DFT results

EuZn₂Si₂O₇ (space group Cmcm, No. 63); r2SCAN; plasma frequency ωp 0.42 eV; Fermi-surface rms average of vF 1.27 ×10⁵ m/s; figure of merit ρ0λ 669 ×10⁻¹⁶ Ω m²; lowest plasma frequency ωp 0.41 eV; maximum plasma frequency 0.42 eV; ρ × λ (best axis) 588 ×10⁻¹⁶ Ω m²